{"compound": "orthorhombic CsPS₃", "space_group": "Immm", "method": "DFT-PBEsol", "unit cell volume [Å³]": 597.5, "number of atoms in the cell": 20}
{"compound": "cubic InCu₂", "space_group": "Fd-3m", "method": "DFT-PBEsol", "volume of the unit cell (Z = 8) [Å³]": 346.7}
{"compound": "Ta3CN2", "space_group": "P-6m2", "method": "DFT-PBEsol", "unit-cell volume (Z = 1) [Å³]": 65.12}
{"compound": "tetragonal In₅P₂As₃", "space_group": "I-4m2", "method": "PET-OMat-S (machine-learned potential)", "unit cell volume [Å³]": 566.7, "number of formula units Z": 2}
{"compound": "MoReS2Se2", "space_group": "Cm", "method": "PBE+D3(BJ)", "unit cell volume (12 atoms) [Å³]": 216.8}
{"compound": "indium monoantimonide (InSb)", "method": "DFT-PBEsol", "unit-cell volume (Z = 4) [Å³]": 274.4, "volume per atom [Å³]": 34.31}
{"compound": "tetragonal BeTi₂", "space_group": "P4/mmm", "method": "r2SCAN+rVV10", "unit-cell volume (Z = 1) [Å³]": 44.61}
{"compound": "tetragonal PtAg", "space_group": "P4/mmm", "method": "EAM (force field)", "unit cell volume [Å³]": 30.63, "number of formula units Z": 1}
{"compound": "monoclinic AlLaTe₂", "space_group": "Pm", "method": "r2SCAN+rVV10", "unit-cell volume (Z = 1) [Å³]": 117.2}
{"compound": "B3 zinc monoxide", "method": "DFT (r2SCAN)", "cell volume V [Å³]": 94.72, "number of atoms in the cell": 8, "volume per atom [Å³]": 11.84}
{"compound": "hexagonal Zn₃Mg", "space_group": "P6₃/mmc", "method": "r2SCAN+rVV10", "cell volume V [Å³]": 122.9, "number of formula units Z": 2, "volume per atom [Å³]": 15.36}
{"compound": "tetragonal Zn₂IrMg", "space_group": "I4/mmm", "method": "DFT-PBEsol", "unit cell volume (Z = 2) [Å³]": 113.3}